Simulation summary

V4CuTe8 (F-43m) was studied in DFT-PBEsol, where its net moment per formula unit equals 6.12 μB.

Within r²SCAN+rVV10, LiGaI3 (P63/mcm) is found to have a total spin moment per formula unit of 0.00 μB.

Within r²SCAN+rVV10, K6MnTe4 (P63mc) is found to have a net magnetic moment of 0.00 μB/formula unit.

Na2Mn2AsP (P4mm) was studied in DFT-PBE (remark: not the ground state), where its net moment per formula unit equals 3.20 μB.

Within DFT-r2SCAN, strontium iodide (Fm-3m) is found to have a net magnetic moment of 0.00 μB/formula unit.

BaAg2Sn2 (I4/mmm) was studied in DFT-r2SCAN, where its total magnetization equals 0.00 μB per formula unit.

Ta7Mo2Bi (P4/nmm) was studied in r²SCAN+rVV10, where its magnetic moment per formula unit equals 0.00 μB.

Within DFT-r2SCAN, beta-Si3N4 (P63/m) is found to have a total spin moment of 0.00 μB per formula unit.

Within DFT-PBE, FeCoPt (P3m1) (remark: another spin order may be lower) is found to have a magnetic moment per formula unit of 4.75 μB.

Rb2HfBr6 (I4/m) was studied in r²SCAN+rVV10, where its magnetic moment equals 0.00 μB per formula unit.

Within DFT-r2SCAN, Nb2Cr4C3 (Amm2) is found to have a magnetic moment per formula unit of 0.00 μB.

PuRu (Pm-3m) was studied in DFT (LDA) (remark: doubtful), where its net magnetic moment equals 4.24 μB per formula unit.

VBrF2 (P4/mmm) was studied in r²SCAN+U, where its magnetic moment equals 0.00 μB/formula unit.

EuPdAl2 (Cmcm) was studied in DFT-r2SCAN, where its magnetic moment equals 7.17 μB per formula unit.

Mg2NiCo2Se5 (I-4m2) was studied in DFT-r2SCAN (remark: the magnetic order is undecided), where its net moment per formula unit equals 4.0 μB.

CaLa2S3F2 (I4/mmm) was studied in DFT-r2SCAN, where its net moment equals 0.00 μB/formula unit.